First-principles data

Compound & Space group & Theory & Remark & Result \\
\hline
SbAsSe$_3$ & No. 62 & HSE06+D3 & - & cell volume 482.6 Å³; number of atoms in the cell 20 \\
ferruccite (sodium tetrafluoroborate) & No. 63 & PBE+D3 & - & cell volume V (Z = 4) 293.5 Å³ \\
Sr$_2$TiPbO$_6$ & No. 148 & LDA & - & conventional cell volume (hexagonal axes) 385.4 Å³; number of formula units Z 3; volume per atom 12.85 Å³ \\
BaZrN$_2$ & No. 122 & PBEsol & - & volume of the conventional unit cell 303.7 Å³; number of formula units Z 4 \\
RbLiHfO$_3$ & No. 15 & r2SCAN & - & unit cell volume (24 atoms) 359.3 Å³ \\
BAl3As4 & Amm2 & PBEsol & - & cell volume V (Z = 2) 328.5 Å³ \\
Ni2GeSi & Pmm2 & PET-OMat-S (machine-learned potential) & - & volume of the conventional unit cell 49.62 Å³; number of atoms in the cell 4; volume per atom 12.41 Å³ \\
MoSi & P213 & r2SCAN & - & volume of the conventional unit cell (8 atoms) 114.6 Å³; volume per atom 14.33 Å³ \\
TaNbMo$_2$P$_4$ & No. 25 & r2SCAN & - & volume of the conventional unit cell (8 atoms) 121.1 Å³; volume per atom 15.14 Å³ \\
Hf3Au2 & I4/mmm & r2SCAN & - & cell volume (10 atoms) 200.1 Å³ \\
TaRuBi & No. 216 & LDA & - & cell volume V (Z = 4) 237.2 Å³ \\
Pb$_3$HfZrTiO$_9$ & No. 156 & SevenNet-0 (machine-learned potential) & - & unit cell volume (Z = 1) 213.0 Å³ \\
MnFe$_2$MgN & No. 123 & SOGGA & - & volume of the unit cell (Z = 1) 53.18 Å³; volume per atom 10.64 Å³ \\
Sc3GaAl2N6 & Cm & MACE-MPA-0 (machine-learned potential) & - & volume of the conventional unit cell 302.0 Å³; number of formula units Z 2 \\
NbCo$_2$Ni & No. 123 & MACE-MPA-0 (machine-learned potential) & - & unit-cell volume 49.00 Å³; number of formula units Z 1 \\
ZrNb3C4 & Pmmm & PET-MAD-S 1.6 (machine-learned potential) & - & cell volume (8 atoms) 93.27 Å³ \\
Lu4CS3 & Cmmm & PBEsol & - & cell volume V 286.3 Å³; number of atoms in the cell 16 \\
PtSc$_6$Se$_3$S$_2$ & No. 12 & r2SCAN & - & unit-cell volume (24 atoms) 470.9 Å³; volume per atom 19.62 Å³ \\
Pb$_4$CdS$_5$ & No. 79 & HSE06 & - & unit cell volume (20 atoms) 511.4 Å³; volume per atom 25.57 Å³ \\
CoNi3 & C2/m & HSE06 & doubtful: the cell isn't fully relaxed & volume of the unit cell (8 atoms) 90.88 Å³ \\
Li$_2$Sn$_2$Se$_3$ & No. 2 & r2SCAN & - & unit cell volume (Z = 2) 384.2 Å³ \\
LaPdCuZn & No. 160 & PBEsol & - & volume of the unit cell (hexagonal axes, 12 atoms) 232.7 Å³; volume per atom 19.39 Å³ \\
Mg$_4$Ag$_4$Sb$_3$As & No. 215 & PBEsol & - & unit cell volume 262.8 Å³; number of formula units Z 1; volume per atom 21.90 Å³ \\
MgTi$_2$N$_3$ & No. 164 & r2SCAN & - & unit cell volume 57.90 Å³; number of atoms in the cell 6 \\
C22H32Cl2Cu2N6O10 & P-1 & r²SCAN+rVV10 & - & volume of the unit cell (Z = 1) 642.3 Å³ \\
BaMnSnS$_4$ & No. 43 & r²SCAN+rVV10 & - & volume of the unit cell 6057 Å³; number of formula units Z 32 \\
TaTiC2 & P-6m2 & WC & - & unit cell volume (12 atoms) 129.2 Å³ \\
Tl$_2$VBrCl$_5$ & No. 44 & r²SCAN+U+rVV10 & - & unit cell volume 463.7 Å³; number of atoms in the cell 18 \\
SiSe & P21/c & HSE06+D3 & - & volume of the conventional unit cell (Z = 4) 186.2 Å³ \\
TaV$_2$Ru & No. 216 & r2SCAN & - & unit cell volume 230.1 Å³; number of atoms in the cell 16; volume per atom 14.38 Å³ \\
Sc3RhS6 & R3 & r²SCAN+rVV10 & - & volume of the conventional unit cell (hexagonal axes, Z = 3) 590.7 Å³ \\
Sr6Ni2ZnGe & Pmm2 & r2SCAN & - & cell volume V 364.6 Å³; number of atoms in the cell 10 \\